Computed values

[DFT-r2SCAN] Sr2Mg6Au3 (space group P-62m, no. 189): distance between the nearest magnesium and gold atoms = 2.67 Å, distance between the nearest strontium and gold atoms = 3.46 Å
[DFT-r2SCAN] TmYPd (001) (space group Pnma, no. 62) (remark: on (001), next to Tm and Y): E_a(CH4* dissociation, r2SCAN) = 0.83 eV, r²SCAN barrier height E_b for dissociative chemisorption of gaseous CH4 = 0.645 eV, TS energy for CH4 bond scission calculated with the r2SCAN meta-GGA = 0.64 eV
[r²SCAN+rVV10] IrSeCl (space group P3m1, no. 156): electron band mass = 0.90 m0
[DFT-r2SCAN] Y4Co4Ga (001) (space group C2/m, no. 12), terminated by a half layer of Ga over Co: electron work function = 3.78 eV